According to r2SCAN+rVV10, triclinic As16S17 (space group P1, triclinic) has a modulus of rigidity of 3 GPa and a Young's modulus of 9 GPa.

At the DFT-r2SCAN level, triclinic ZnBa2B6O12 (space group P-1, triclinic) shows a modulus of rigidity of 22.4 GPa, a Young's modulus of 57.8 GPa, a Poisson ratio (ν) of 0.29, a D_calc of 3.82 g/cm3, an inverse volume compressibility of 32.2 GPa and an elastic anisotropy (universal index) of 4.4.

According to DFT-r2SCAN, trigonal vanadium carbide V6C5 (space group P3112, trigonal) has a modulus of rigidity of 186 GPa and a Young's modulus of 447 GPa.

At the DFT-r2SCAN level, orthorhombic Ga2ZnIr2RuGe2 (space group Pnna, orthorhombic) shows a modulus of rigidity of 86 GPa and a Young's modulus of 222 GPa.

According to DFT-r2SCAN, monoclinic Sr2Mg2Zn intermetallic (space group C2/c, monoclinic) has a modulus of rigidity of 11.7 GPa, a Young's modulus of 30.5 GPa, a Poisson ratio (ν) of 0.30, a D_calc of 3.04 g/cm3, an inverse volume compressibility of 25.2 GPa and an elastic anisotropy (universal index) of 0.91.

According to DFT-r2SCAN, cubic La2Sn2O7 (lanthanum stannate) (space group Fd-3m, cubic) has a modulus of rigidity of 86 GPa and a Young's modulus of 220 GPa.

According to r2SCAN+rVV10, rhombohedral Y2SbTe (space group R-3m, rhombohedral) has a modulus of rigidity of 38.6 GPa, a Young's modulus of 96.8 GPa, a Poisson ratio (ν) of 0.25, a D_calc of 6.05 g/cm3, an inverse volume compressibility of 65.7 GPa and an elastic anisotropy (universal index) of 1.6.

According to DFT-r2SCAN, orthorhombic chromium rhodium phosphide CrRhP (space group Pnma, orthorhombic) has a modulus of rigidity of 91.5 GPa, a Young's modulus of 235 GPa, a Poisson ratio (ν) of 0.28, a D_calc of 7.65 g/cm3, an inverse volume compressibility of 180 GPa and an elastic anisotropy (universal index) of 0.10.